DFT results

formula, theory, remark, TO phonon at Γ [cm⁻¹]
cubic BaZrO3, LAK, the highest polar mode's, 479